| Formula | Space group | System | Method | Remark | Directionally averaged hole effective mass (harmonic mean) [mₑ] |
|---|---|---|---|---|---|
| trigonal Al1 As3 Ga1 In1 | P3m1 | - | r2SCAN+D3(BJ) | - | 0.149 |
| tetragonal Br1 In1 O4 Sb2 | P4/mmm | - | r2SCAN+D4 | - | 0.726 |
| MgHg3S4 | P3m1 | - | GLLB-SC | - | 0.235 |
| rhombohedral Al7 As4 Sb3 | R3 | uniaxial strain ε = +2.4% along [0001] | DFT-LDA | - | 0.199 |
| monoclinic C2H8CdI2N4Se2 | P2_1/c | in the C2H8CdI2N4S2 lattice | rVV10 | - | 2.939 |
| monoclinic Ag2 Ge1 S3 | Cc | - | DFT (PBEsol) | doubtful: the gap is so narrow that the bands may be inverted | 0.210 |
| trigonal Be1 Pb1 S4 Zn2 | P3m1 | - | r2SCAN meta-GGA | - | 0.863 |
| hexagonal Cu2 Ga1 In1 O4 | P-6m2 | - | DFT (PBEsol) | doubtful | 2.952 |